Computed values

LDA predicts that Ge2Bi2Te3Se3 in Cm has a unit cell volume of 584.2 Å³ and a number of formula units Z of 2.

r2SCAN predicts that SrZnBiF in P4/nmm has a unit cell volume (Z = 2) of 182.2 Å³.

r2SCAN+rVV10 predicts that CaIn in Pm-3m has a unit cell volume (2 atoms) of 55.64 Å³ and a volume per atom of 27.82 Å³.

PBEsol gives Ta3Te in Pm-3n a unit cell volume of 144.1 Å³, a number of atoms in the cell of 8 and a volume per atom of 18.01 Å³.

LDA predicts that Sc3NiAu2 in P4/mmm has a unit cell volume of 103.1 Å³ and a number of formula units Z of 1.

SevenNet-0 (machine-learned potential) predicts that TaNiPdAu in F222 (remark: doubtful: it relaxed to a cell whose proportions differ from the given one's by over 8%) has a unit cell volume of 243.2 Å³ and a number of formula units Z of 4.

PBE predicts that Tb3Mn6GeSi2 in P6_3/mmc has a unit cell volume of 391.2 Å³ and a number of formula units Z of 2.

PBE predicts that MgPt8Ag in C2/m has a unit cell volume (40 atoms) of 630.4 Å³.

r2SCAN gives K12Pd3Pt(HSO3)4(SO3)4Cl8 in P1 a unit cell volume (60 atoms) of 1109 Å³ and a volume per atom of 18.48 Å³.

SevenNet-l3i5 (machine-learned potential) gives Ba8SbAs3 in Amm2 a unit cell volume of 976.4 Å³ and a number of formula units Z of 2.

MACE-MPA-0 (machine-learned potential) predicts that MgHg3SeTe3 in P4/mmm has a unit cell volume of 223.8 Å³ and a number of formula units Z of 1.

r2SCAN predicts that Hf3GeO8 in I-42m has a unit cell volume of 258.7 Å³ and a number of formula units Z of 2.

r2SCAN predicts that In2AsSb in Pmc2_1 has a unit cell volume of 254.0 Å³, a number of formula units Z of 2 and a volume per atom of 31.75 Å³.

PET-OMat-S (machine-learned potential) gives B20 ReSi a unit cell volume (Z = 4) of 111.1 Å³.

HSE06 gives Mg3PdGa2Al3 in P-62m a unit cell volume of 161.6 Å³ and a number of atoms in the cell of 9.

r2SCAN gives Zr2Ti5Co2Pd in P4/mbm a unit cell volume (20 atoms) of 332.8 Å³.